formula; space group; functional; result
rhombohedral Ba2Pd3Sn; R-3m; r2SCAN meta-GGA; "energy above the convex hull 99 meV per atom; cohesive energy 3.91 eV per atom; DOS at the Fermi level 0.72 per eV per atom; band-structure Sommerfeld coefficient γ_band 10.26 mJ/(mol K²); density 8.27 g/cm³; SOC-corrected formation energy -0.637 eV per atom"
monoclinic Pd2ZrSe3; P21/m; r2SCAN+rVV10; "energy above the convex hull 149 meV per atom; cohesive energy 4.61 eV per atom; DOS at the Fermi level 0.63 per eV per atom; band-structure Sommerfeld coefficient γ_band 8.94 mJ/(mol K²); density 6.86 g/cm³"
trigonal Rb3Ag2CrCl9; P-3m1; r2SCAN+U+rVV10; "energy above the convex hull 14 meV per atom; DOS at the Fermi level 0.14 per eV per atom; band-structure Sommerfeld coefficient γ_band 5.0 mJ/(mol K²); density 3.66 g/cm³"
monoclinic ZrTi2NiPd3As4; Pm; r2SCAN meta-GGA; "energy above the convex hull 13 meV per atom; cohesive energy 4.76 eV per atom; DOS at the Fermi level 0.16 per eV per atom; band-structure Sommerfeld coefficient γ_band 4.2 mJ/(mol K²); density 7.82 g/cm³"
orthorhombic Y3MnC3; Cmcm; r2SCAN meta-GGA; "energy above the convex hull 22 meV per atom; cohesive energy 5.90 eV per atom; DOS at the Fermi level 0.36 per eV per atom; band-structure Sommerfeld coefficient γ_band 6.02 mJ/(mol K²); density 5.32 g/cm³"
tetragonal Pt4AgZn5; P4/mmm; r2SCAN meta-GGA; "energy above the convex hull 21 meV per atom; cohesive energy 3.81 eV per atom; DOS at the Fermi level 0.22 per eV per atom; band-structure Sommerfeld coefficient γ_band 5.2 mJ/(mol K²); density 13.95 g/cm³; SOC-corrected formation energy -0.486 eV per atom"
tetragonal MgHf6In; P4/mmm; r2SCAN meta-GGA; "energy above the convex hull 51 meV per atom; cohesive energy 5.33 eV per atom; DOS at the Fermi level 0.89 per eV per atom; band-structure Sommerfeld coefficient γ_band 16.72 mJ/(mol K²); density 11.67 g/cm³; SOC-corrected formation energy -0.040 eV per atom"
tetragonal Pd5Cu4; I4/mmm; r2SCAN meta-GGA; "energy above the convex hull 28 meV per atom; cohesive energy 4.09 eV per atom; DOS at the Fermi level 0.61 per eV per atom; band-structure Sommerfeld coefficient γ_band 12.87 mJ/(mol K²); density 10.74 g/cm³"
CoNi2Pt; I4/mmm; r2SCAN meta-GGA; "energy above the convex hull 34 meV per atom; cohesive energy 5.00 eV per atom; DOS at the Fermi level 1.05 per eV per atom; band-structure Sommerfeld coefficient γ_band 9.88 mJ/(mol K²); density 12.91 g/cm³; SOC-corrected formation energy -0.068 eV per atom"
monoclinic Ca6Ag2S; P21/c; r2SCAN meta-GGA; "energy above the convex hull 72 meV per atom; cohesive energy 2.99 eV per atom; DOS at the Fermi level 0.70 per eV per atom; band-structure Sommerfeld coefficient γ_band 14.76 mJ/(mol K²); density 2.86 g/cm³"
monoclinic AgCuSe3; C2/c; r2SCAN meta-GGA; "energy above the convex hull 112 meV per atom; cohesive energy 2.89 eV per atom; DOS at the Fermi level 0.39 per eV per atom; band-structure Sommerfeld coefficient γ_band 4.55 mJ/(mol K²); density 5.99 g/cm³"
tetragonal ScNb2Al4; I4/mmm; r2SCAN meta-GGA; "energy above the convex hull 17 meV per atom; cohesive energy 4.91 eV per atom; DOS at the Fermi level 0.36 per eV per atom; band-structure Sommerfeld coefficient γ_band 6.02 mJ/(mol K²); density 4.51 g/cm³"
orthorhombic LaZn2Al; Cmcm; r2SCAN meta-GGA; "energy above the convex hull 37 meV per atom; cohesive energy 3.05 eV per atom; DOS at the Fermi level 0.28 per eV per atom; band-structure Sommerfeld coefficient γ_band 2.64 mJ/(mol K²); density 5.97 g/cm³"
orthorhombic CaAu10Ga2; Fmmm; r2SCAN meta-GGA; "energy above the convex hull 42 meV per atom; cohesive energy 3.47 eV per atom; DOS at the Fermi level 0.27 per eV per atom; band-structure Sommerfeld coefficient γ_band 8.3 mJ/(mol K²); density 14.53 g/cm³; SOC-corrected formation energy -0.239 eV per atom"
Mg2Pd2Pt4B; I4/mmm; r2SCAN meta-GGA; "energy above the convex hull 0.0 meV per atom; cohesive energy 5.19 eV per atom; DOS at the Fermi level 0.38 per eV per atom; band-structure Sommerfeld coefficient γ_band 8.10 mJ/(mol K²); density 13.29 g/cm³; SOC-corrected formation energy -0.665 eV per atom"
tetragonal Sr2RhCu3Ge4; P-4m2; r2SCAN meta-GGA; "energy above the convex hull 73 meV per atom; cohesive energy 4.07 eV per atom; DOS at the Fermi level 0.47 per eV per atom; band-structure Sommerfeld coefficient γ_band 11.1 mJ/(mol K²); density 6.80 g/cm³"